Computed values

We ran r2SCAN+rVV10 on Pa(101)/Au(111) and found that its work of separation per unit area is 3.34 J/m^2, its smallest cross-interface atomic separation is 2.94 Å and its ΔΦ (Pa relative to Au) is -1.69 eV.
When GaSb(110)/ZnTe(110) is calculated with r2SCAN+rVV10, the work of separation per unit interface area is 1.07 J/m^2, the min. cross-interface atomic distance is 2.59 Å and the interfacial dipole is -0.03 eV.
When La₂O₂S(0001)/Ge(111) is calculated with r2SCAN+rVV10, the work of separation per unit area is 0.408 J/m^2, the smallest cross-interface atomic separation is 1.88 Å and the interfacial dipole is -2.01 eV.
We ran r2SCAN+rVV10 on Pnma NdGaO3(001) on Pnma LaRhO3(100) and found that its work of separation per unit area is 3.33 J/m^2, its smallest cross-interface atomic separation is 1.98 Å and its interfacial dipole is 0.41 eV.
We ran r2SCAN+rVV10 on R-3m KBiS2(10-14) on P4mm BaTiO3(210) and found that its work of separation per unit area is 1.04 J/m^2, its smallest cross-interface atomic separation is 2.47 Å and its interfacial dipole is -0.00652 eV.
We ran r2SCAN+rVV10 on C2/c Cu6Sn5(110) on Pmmn Cu3Ge(001) and found that its work of separation per unit area is 1.99 J/m^2, its smallest cross-interface atomic separation is 2.40 Å and its ΔΦ (Cu₆Sn₅ relative to Cu₃Ge) is -0.15 eV.
We ran r2SCAN+rVV10 on P4mm BaTiO3(110) on Pnma MoO3(100) and found that its work of separation per unit area is 0.339 J/m^2, its smallest cross-interface atomic separation is 2.66 Å and its interfacial dipole is -0.378 eV.
We ran r2SCAN+rVV10 on Fm-3m Ir2P(100) on F-43m AlSb(100) (remark: this method failed a lab check: work of separation) and found that its work of separation per unit area is 3.96 J/m^2.
When cubic CdSe(110)/Si₂CN₄(100) is calculated with r2SCAN+rVV10, the work of separation per unit area is 0.511 J/m^2, the smallest cross-interface atomic separation is 2.21 Å and the interfacial dipole is 0.203 eV.
We ran r2SCAN+rVV10 on P-3m1 BaMg2Sb2(10-11) on Cmce BaSiN2(010) and found that its work of separation per unit area is 0.74 J/m^2, its smallest cross-interface atomic separation is 2.22 Å and its interfacial dipole is 2.35 eV.
We ran r2SCAN+rVV10 on BaGeF₆(112̄0)/Sc₂Si₂O₇(010) and found that its work of separation per unit area is 0.88 J/m^2, its smallest cross-interface atomic separation is 2.22 Å and its interfacial dipole is 0.33 eV.
We ran r2SCAN+rVV10 on a film of Rh(111) on corundum-structured Ga₂O₃(0001) (remark: this method failed a lab check: a work of adhesion's change between two substrates) and found that its interface separation energy is 1.57 J/m^2, its adhesion energy Wad (capped at twice the metal's surface energy) is 1.57 J/m^2 and its wetting angle θ is 114 deg.
When YScO₃(001)/Co₃O₄(110) is calculated with r2SCAN+rVV10, the work of separation per unit area is 2.72 J/m^2, the smallest cross-interface atomic separation is 1.83 Å and the interfacial dipole is -1.31 eV.
We ran r2SCAN+rVV10 on a film of Li(110) on W₂B(101) and found that its interface separation energy is 2.56 J/m^2, its adhesion energy Wad (capped at twice the metal's surface energy) is 1.10 J/m^2, its wetting angle θ is 0 deg and its film–substrate separation is 1.69 Å.
When a film of Ag(111) on Si-terminated V₃Si(111) is calculated with r2SCAN+rVV10, the interface separation energy is 2.30 J/m^2, the adhesion energy Wad (capped at twice the metal's surface energy) is 2.30 J/m^2, the wetting angle θ is 31 deg and the film–substrate separation is 1.85 Å.
When a film of Sb(0001) on Y₂SiO₅(001) is calculated with r2SCAN+rVV10 (remark: this method failed a lab check: a work of adhesion's change between two substrates), the interface separation energy is 0.42 J/m^2, the adhesion energy Wad (capped at twice the metal's surface energy) is 0.42 J/m^2 and the wetting angle θ is 67 deg.